AuP$_{10}$ (space group P$\bar{1}$, no. 2) by r2SCAN+rVV10 -> electron occupation of the 5d subshell per gold atom 9.6, barycentre of the filled part of the Au 5d band referenced to the valence band edge E$_{v}$ -4.80 eV, electron occupation of the 3p subshell per phosphorus atom 3.4, barycentre of the filled part of the P 3p band referenced to the valence band edge E$_{v}$ -4.59 eV
Na$_{2}$TlNpBr$_{6}$ (space group R3, no. 146) by r2SCAN+U -> electron occupation of the 6s subshell per thallium atom 2.0, barycentre of the filled part of the Tl 6s band referenced to the valence band edge E$_{v}$ -4.08 eV, electron occupation of the 6p subshell per thallium atom 0.7, electron occupation of the 6d subshell per neptunium atom 1.7, electron occupation of the 5f subshell per neptunium atom 4.2, barycentre of the filled part of the Np 5f band referenced to the valence band edge E$_{v}$ -0.31 eV
Ba$_{2}$MgAg$_{6}$Ga (space group R$\bar{3}$m, no. 166) by r²SCAN -> electron occupation of the 5p subshell per barium atom 6.0, occupied Ba 5p band centre relative to E$_{F}$ -14.46 eV, electron occupation of the 4d subshell per silver atom 9.9, occupied Ag 4d band centre relative to E$_{F}$ -5.03 eV, electron occupation of the 4s subshell per gallium atom 1.5, occupied Ga 4s band centre relative to E$_{F}$ -6.68 eV
TiCu2P (space group I41/amd) by r²SCAN -> electron occupation of the 3d subshell per titanium atom 3.1, occupied Ti 3d band centre relative to E$_{F}$ -2.48 eV, electron occupation of the 3d subshell per copper atom 9.7, occupied Cu 3d band centre relative to E$_{F}$ -3.52 eV, electron occupation of the 3p subshell per phosphorus atom 4.0, occupied P 3p band centre relative to E$_{F}$ -4.93 eV